With HSE06, we obtain for O12P2Ti3W [R-3c] a volume of the unit cell (hexagonal axes, 108 atoms) of 1635 Å³.
With r²SCAN, we obtain for OSe4Y5 [I4/m] a unit cell volume (20 atoms) of 439.2 Å³.
Calculations on BaSrHfZrO6 [P42/mmc] with SevenNet-0+D3(BJ) (machine-learned potential) yield a unit-cell volume of 291.4 Å³ and a number of formula units Z of 2.
Calculations on antiferroelectric NaCN [Pmmn] with HSE06 yield a conventional cell volume (6 atoms) of 97.12 Å³.
With r2SCAN+rVV10, we obtain for CsTbTe4 [P4/nbm] a volume of the unit cell of 442.0 Å³ and a number of formula units Z of 2.
With r2SCAN+D3(BJ), we obtain for Hg8SSeTe6 [Amm2] a volume of the unit cell of 1054 Å³, a number of atoms in the cell of 32 and a volume per atom of 32.93 Å³.
Calculations on C32H30N6O6V2 [P-1] with r2SCAN+rVV10 yield a cell volume V (Z = 1) of 712.9 Å³.
Calculations on Cu3NaSe4Ti [P-43m] with r²SCAN yield a cell volume (9 atoms) of 201.2 Å³ and a volume per atom of 22.35 Å³.